Compound	Space group	System	Theory	Paramagnetic-state electrical resistivity at 600 K from dynamical mean-field theory [uOhm cm]	Thermopower S (DMFT, PM phase, 600 K) [uV/K]
FeN2Ta	P6_3/mmc, No. 194	double counting: fixed, bands: pbesol, kelvin: 600	PBEsol+DMFT at 600 K with a fixed double counting, paramagnetic, with an assumed rate for phonons	174	7